Calculated properties

We ran r²SCAN on InGaBSb3 (Cc) and found that its cell volume (Z = 4) is 634.6 Å³.